Computed values

| Formula | Space group | System | Theory | Computed Eg [eV] |
|---|---|---|---|---|
| VFeSb (vanadium iron antimonide) | P6_3/mmc | (11-20) surface, slab thickness = 8.7 Å | HSE12s | 0.00 |